Simulation summary

Within PBEsol, Pb2SnS2Te [#156] (remark: without LO-TO splitting) is found to have a highest Γ-point phonon frequency of 221 cm⁻¹. Within r2SCAN+D3(BJ), C18H4Cl4As4S4 [P-1] (-1.5% uniaxial strain along [001]) is found to have a lattice parameter a of 7.156 angstrom, a b-axis lattice constant of 8.740 angstrom, a cell length c of 9.751 angstrom, a crystallographic density Dx of 2.429 g/cm3, a mean distance to the closest neighbouring atom of 1.454 angstrom and a shortest center-to-vertex distance in the C coordination polyhedron of 1.082 angstrom. Within r2SCAN+rVV10 with HSE06 band edges, Mg substituting for Li in NaLi2CuBr4 [#121] (Δμ from equilibrium with the host's decomposition products) is found to have a ΔEf(q = +1) with the Fermi energy at the VBM of -0.06 eV, a ΔEf(q = 0) with the Fermi energy at the VBM of 3.06 eV and a ΔEf(q = -1) with the Fermi energy at the VBM of 6.19 eV. Within r2SCAN with HSE06 band edges, β-Ga2O3(100) contacted by TiGa3 (remark: this method failed its lab check) is found to have an n-type SBH of 0.09 eV and a p-type SBH of 4.10 eV. The (100) surface of ScHfTi2Sb2 [#107] (7.9 Å thin film) was studied in r2SCAN+SOC, where its electron work function equals 3.90 eV. VIrSn [#216] was studied in r2SCAN (remark: signs depend on the cell's orientation), where its d14 equals -35.3 pC/N. Within r2SCAN, Ba2Ca3Si7 [P-62m] is found to have a Ca quadrupolar coupling constant CQ (absolute value) of 0.357 MHz and a highest ν_NQR(Ca) of 0.072 MHz. Ca on the Sn site in calcium orthostannate [#55] was studied in r2SCAN with HSE06 band edges, where its number of unpaired electrons in the +1 charge state equals 1, its number of unpaired electrons in the 0 charge state equals 0.00, its number of unpaired electrons in the -1 charge state equals 1 and its number of unpaired electrons in the -2 charge state equals 0.00.